Simulation summary

formula & space group & theory & result \\
\hline
ThSnNSeI & P4/nmm & HSE06 & cell volume 304.3 Å³; number of atoms in the cell 10 \\
GaIn3As2PSb & Cm & HSE06 & cell volume 445.3 Å³; number of atoms in the cell 16; volume per atom 27.83 Å³ \\
Zr2N2Se & P63/mmc & HSE06 & cell volume 151.3 Å³; number of formula units Z 2 \\
orthorhombic Hf₃Au₆Zn₂Ga & Immm, No. 71 & PBEsol & cell volume (24 atoms) 414.4 Å³ \\
tetragonal LiCuIn₂Te₄ & I4̄2m, No. 121 & LDA & cell volume 483.9 Å³; number of atoms in the cell 16 \\
W2NiP3 & C2/m & r2SCAN+SOC & cell volume 336.0 Å³; number of atoms in the cell 24 \\
monoclinic SnSSe & Cc, No. 9 & MACE-MPA-0 (machine-learned potential) & cell volume 375.2 Å³; number of formula units Z 4 \\
Nb6RhGa & Pm-3 & PBEsol & cell volume 133.6 Å³; number of formula units Z 1; volume per atom 16.70 Å³ \\
monoclinic TiMoSi₄ & C2/m, No. 12 & r2SCAN & cell volume 164.3 Å³; number of formula units Z 2; volume per atom 13.69 Å³ \\
B20 OsSi & - & SevenNet-0 (machine-learned potential) & cell volume 110.1 Å³; number of formula units Z 4; volume per atom 13.76 Å³ \\
rhombohedral CS₁₄ & R3̄m, No. 166 & rev-vdW-DF2 & cell volume (hexagonal axes, Z = 3) 1126 Å³; volume per atom 25.02 Å³ \\
cubic Ba₃PbO₅ & P4̄3m, No. 215 & PBEsol & cell volume (9 atoms) 189.1 Å³ \\
monoclinic Hf₄TaNbC₆ & C2/m, No. 12 & r2SCAN & cell volume 288.1 Å³; number of formula units Z 2 \\
orthorhombic CdGeAs₂ & Pna2₁, No. 33 & r2SCAN & cell volume 404.6 Å³; number of atoms in the cell 16; volume per atom 25.29 Å³ \\
B1 InN & - & MACE-MPA-0 (machine-learned potential) & cell volume 103.5 Å³; number of atoms in the cell 8 \\
rock-salt KF & - & PET-MAD-S 1.6+D3(BJ) (machine-learned potential) & cell volume 147.8 Å³; number of atoms in the cell 8 \\